Calculated properties

compound & symmetry & system & functional & zero-phonon transition energy for electron capture by the q = 0 defect [eV] & E_rel (e⁻ capture at q = 0) [eV] & average phonon energy for electron capture in charge state 0 [meV] & lower bound on the Huang–Rhys factor S for electron capture in charge state 0 & classical activation energy for non-radiative electron capture by a centre of charge 0 [eV] & emission maximum assuming radiative electron capture by a center of charge 0 [eV] \\
\hline
Ba2P2S6 & P21/c & As-for-S substitution, 4e (0.31, 0.53, 0.25) & r2SCAN+rVV10 with HSE06 band edges & 2.36 & 0.47 & 37 & 12.8 & 1.93 & 1.90 \\